FeSn(PO₄)₂ in #11, at T = 600 K / r2SCAN+U / lattice thermal conductivity within one 100 nm grain (a) 2.3 W/(m K) / lattice thermal conductivity within one 100 nm grain (b) 2.5 W/(m K) / lattice thermal conductivity within one 100 nm grain (c) 2.0 W/(m K)
Ba₂U₂O₇ in #74, at T = 300 K / r2SCAN+U / lattice thermal conductivity within one 100 nm grain (a) 1.5 W/(m K) / lattice thermal conductivity within one 100 nm grain (b) 1.5 W/(m K) / lattice thermal conductivity within one 100 nm grain (c) 1.4 W/(m K)
Ag₂ScAlSe₄ in #31, at T = 300 K / r2SCAN+rVV10 / lattice thermal conductivity within one 100 nm grain (a) 0.46 W/(m K) / lattice thermal conductivity within one 100 nm grain (b) 0.26 W/(m K) / lattice thermal conductivity within one 100 nm grain (c) 0.38 W/(m K)
BaV2SiO8 in P-3, at 300 K / r2SCAN meta-GGA / lattice thermal conductivity within one 100 nm grain (a) 3.0 W/(m K) / lattice thermal conductivity within one 100 nm grain (b) 3.0 W/(m K) / lattice thermal conductivity within one 100 nm grain (c) 1.6 W/(m K)
ZrVSi₂O₇ in #5, at T = 300 K / r2SCAN+U / lattice thermal conductivity within one 100 nm grain (a) 5.1 W/(m K) / lattice thermal conductivity within one 100 nm grain (b) 4.2 W/(m K) / lattice thermal conductivity within one 100 nm grain (c) 4.9 W/(m K)
LiRaYS3 in Cmcm, at 600 K / r2SCAN meta-GGA / lattice thermal conductivity within one 100 nm grain (a) 1.5 W/(m K) / lattice thermal conductivity within one 100 nm grain (b) 0.59 W/(m K) / lattice thermal conductivity within one 100 nm grain (c) 1.2 W/(m K)
Ba₂CuO₂Se in #123, at T = 300 K / r2SCAN meta-GGA / lattice thermal conductivity within one 100 nm grain (a) 4.0 W/(m K) / lattice thermal conductivity within one 100 nm grain (b) 4.0 W/(m K) / lattice thermal conductivity within one 100 nm grain (c) 1.7 W/(m K)
ordered MgGeAs₁.₅P₀.₅ in #5, at T = 300 K / r2SCAN meta-GGA / lattice thermal conductivity within one 100 nm grain (a) 6.1 W/(m K) / lattice thermal conductivity within one 100 nm grain (b) 6.0 W/(m K) / lattice thermal conductivity within one 100 nm grain (c) 5.7 W/(m K)